At the hybrid DFT (HSE06) level, a pair of cation and anion vacancies (Schottky defect) in rock-salt strontium monosulfide (remark: not checked against measurements) shows a ΔEf in the infinite-separation limit with full formal charges of 5.28 eV.
At the CCSD(T) embedded in RPA+ level, a neutral O vacancy in SrO (rock-salt, charge 0) (remark: this method missed its lab check) shows a formation energy referenced to half an isolated O2 molecule of 7.00 eV.
According to DFT (r2SCAN), Cu in an interstitial position in a-Ti33.33O66.67 (mean over sites, Fermi level at the valence band's top, against fcc Cu) (remark: the same calculation in HSE06 failed its lab check; a learned potential made the glass) has a ΔEf (charge state +3) of -3.98 eV, a ΔEf (charge state +2) of -3.35 eV, a ΔEf (charge state +1) of -1.67 eV, a ΔEf (charge state 0) of 1.16 eV and a ΔEf (charge state -1) of 4.13 eV.
According to hybrid DFT (HSE06), a native O interstitial in a-Zn20Sn20O60 (mean over sites, Fermi level at the valence band's top, against O2 molecules) (remark: this method failed its lab check; a learned potential made the glass) has a ΔEf (charge state +1) of 0.06 eV, a ΔEf (charge state 0) of 1.13 eV, a ΔEf (charge state -1) of 3.52 eV and a ΔEf (charge state -2) of 4.98 eV.
At the DFT (r2SCAN) level, interstitial Br in amorphous Al2O3 (mean over sites, Fermi level at the valence band's top, against solid Br2) (remark: the same calculation in HSE06 failed its lab check; a learned potential made the glass) shows a ΔEf (charge state +1) of 2.10 eV, a ΔEf (charge state 0) of 3.32 eV and a ΔEf (charge state -1) of 4.03 eV.
According to DFT (r2SCAN), Cu in an interstitial position in a-Ge33.33O66.67 (mean over sites, Fermi level at the valence band's top, against fcc Cu) (remark: the same calculation in HSE06 failed its lab check; a learned potential made the glass) has a ΔEf (charge state +2) of -2.08 eV, a ΔEf (charge state +1) of -1.38 eV, a ΔEf (charge state 0) of 2.09 eV and a ΔEf (charge state -1) of 5.21 eV.
According to hybrid DFT (HSE06), a neutral O-site vacancy in zircon-type ZrSiO4 (neutral charge state) (remark: this method missed its lab check) has a formation energy referenced to half an isolated O2 molecule of 5.91 eV.
At the hybrid DFT (HSE06) level, N on the O site in a-Sc40O60 (mean over sites, Fermi level at the valence band's top, against N2 molecules and O2 molecules) (remark: this method failed its lab check; a learned potential made the glass) shows a ΔEf (charge state +1) of 3.43 eV, a ΔEf (charge state 0) of 5.69 eV and a ΔEf (charge state -1) of 7.61 eV.
At the DFT (r2SCAN) level, a native O interstitial in a-La20Al20O60 (mean over sites, Fermi level at the valence band's top, against O2 molecules) (remark: the same calculation in HSE06 failed its lab check; a learned potential made the glass) shows a ΔEf (charge state +1) of -0.03 eV, a ΔEf (charge state 0) of 0.19 eV, a ΔEf (charge state -1) of 1.58 eV and a ΔEf (charge state -2) of 2.39 eV.
According to hybrid DFT (HSE06), a pair of cation and anion vacancies (Schottky defect) in rock-salt barium monosulfide (remark: not checked against measurements) has a ΔEf in the infinite-separation limit with full formal charges of 4.49 eV.
According to DFT (r2SCAN), P on Zr's site in amorphous ZrO2 (mean over sites, Fermi level at the valence band's top, against black P and ω-Zr) (remark: the same calculation in HSE06 failed its lab check; a learned potential made the glass) has a ΔEf (charge state +1) of 2.65 eV, a ΔEf (charge state 0) of 6.33 eV and a ΔEf (charge state -1) of 8.62 eV.
At the DFT (r2SCAN) level, Cu in an interstitial position in a-Sr20Ti20O60 (mean over sites, Fermi level at the valence band's top, against fcc Cu) (remark: the same calculation in HSE06 failed its lab check; a learned potential made the glass) shows a ΔEf (charge state +3) of -2.18 eV, a ΔEf (charge state +2) of -1.95 eV, a ΔEf (charge state +1) of -0.72 eV, a ΔEf (charge state 0) of 2.60 eV and a ΔEf (charge state -1) of 6.01 eV.